Computed values

| crystal | space group | theory | result |
|---|---|---|---|
| GeSbAsTe5 | Pnma | r2SCAN+rVV10 | conventional cell volume (32 atoms) 1054 Å³ |
| Cs2SnAs2 | Ibam | r2SCAN+rVV10 | unit cell volume 785.2 Å³; number of atoms in the cell 20; volume per atom 39.26 Å³ |
| Ba3Re2O7 | Cmcm | HSE06 | unit cell volume (Z = 4) 694.1 Å³ |
| InGaPAs | Cm | PBEsol | unit cell volume 384.4 Å³; number of formula units Z 4; volume per atom 24.02 Å³ |